Calculated properties

intermetallic BaPd3Al2 in P6/mmm, hexagonal was studied in r2SCAN, where its formation energy equals -0.8 eV per atom.